{"formula": "Sn₃NbS₅Se₃", "sg": "P3m1", "xc": "rev-vdW-DF2", "cell volume (Z = 1) [Å³]": 270.7, "volume per atom [Å³]": 22.56}
{"formula": "SrAg₂", "sg": "P6/mmm", "xc": "r²SCAN", "unit cell volume (3 atoms) [Å³]": 79.92}
{"formula": "PbSnI₆", "sg": "R3", "xc": "PBE+D3", "volume of the conventional unit cell (hexagonal axes, Z = 3) [Å³]": 1049}
{"formula": "Pt₂Pd₂GeSi₃", "sg": "Pm", "xc": "PBEsol", "unit-cell volume [Å³]": 122.1, "number of formula units Z": 1, "volume per atom [Å³]": 15.26}
{"formula": "In₂AlN₂As", "sg": "P3m1", "xc": "SevenNet-0 (machine-learned potential)", "conventional cell volume [Å³]": 103.0, "number of formula units Z": 1}
{"formula": "Hf₂MnGe₂", "sg": "C2/m", "xc": "r²SCAN", "unit cell volume [Å³]": 343.8, "number of atoms in the cell": 20}
{"formula": "Ti₂CuHg", "sg": "P4mm", "xc": "r²SCAN", "cell volume [Å³]": 65.76, "number of formula units Z": 1}
{"formula": "Ta₇Ir", "sg": "Im3̄m", "xc": "r²SCAN", "unit cell volume (Z = 2) [Å³]": 277.3}
{"formula": "CrF₃ (chromic fluoride)", "sg": "Imma", "xc": "r2SCAN+U", "cell volume (16 atoms) [Å³]": 200.2}
{"formula": "HfAg₂Zn", "sg": "Fm3̄m", "xc": "MS0", "volume of the conventional unit cell [Å³]": 271.7, "number of formula units Z": 4}
{"formula": "BeVO₂", "sg": "P3m1", "xc": "r2SCAN+U", "volume of the unit cell (Z = 1) [Å³]": 34.76}
{"formula": "MgTi2Pt4Zn", "sg": "R-3m", "xc": "PBEsol", "cell volume (hexagonal axes) [Å³]": 361.3, "number of atoms in the cell": 24, "volume per atom [Å³]": 15.05}
{"formula": "BaBiPuO₆", "sg": "P3̄1c", "xc": "r²SCAN", "unit-cell volume (18 atoms) [Å³]": 326.7}
{"formula": "Mg₂HgZnS₄", "sg": "R3m", "xc": "PET-MAD-S 1.6+D3(BJ) (machine-learned potential)", "unit-cell volume (hexagonal axes, 24 atoms) [Å³]": 536.7}
{"formula": "Rb6NiO4", "sg": "P63mc", "xc": "PBE+U", "conventional cell volume [Å³]": 494.3, "number of formula units Z": 2}
{"formula": "Ta₄NbGe₃", "sg": "I4/mcm", "xc": "PBEsol", "unit cell volume (Z = 4) [Å³]": 519.0}
{"formula": "Nd₃IrO₇", "sg": "P2₁/c", "xc": "r²SCAN", "volume of the conventional unit cell [Å³]": 615.1, "number of atoms in the cell": 44}
{"formula": "NaSbN₂", "sg": "R3̄m", "xc": "r²SCAN", "unit cell volume (hexagonal axes) [Å³]": 149.8, "number of formula units Z": 3, "volume per atom [Å³]": 12.48}
{"formula": "SrGe₂Br₆", "sg": "P2₁2₁2₁", "xc": "r2SCAN+rVV10", "volume of the conventional unit cell (36 atoms) [Å³]": 1231}
{"formula": "Ag₃AsO₃", "sg": "R3c", "xc": "PBE+D3", "unit cell volume (hexagonal axes, 42 atoms) [Å³]": 608.9, "volume per atom [Å³]": 14.50}
{"formula": "Mo₂Mn₄Al₃C₃", "sg": "C2/c", "xc": "r²SCAN", "volume of the unit cell [Å³]": 571.7, "number of atoms in the cell": 48, "volume per atom [Å³]": 11.91}
{"formula": "RbScTe2", "sg": "R-3m", "xc": "r2SCANh", "unit cell volume (hexagonal axes, 12 atoms) [Å³]": 410.3}
{"formula": "Ni₃Ge₂", "sg": "R3̄m", "xc": "r²SCAN", "unit cell volume (hexagonal axes) [Å³]": 388.6, "number of formula units Z": 6}
{"formula": "Zn6S5Te", "sg": "C2", "xc": "r²SCAN", "cell volume V (24 atoms) [Å³]": 501.6}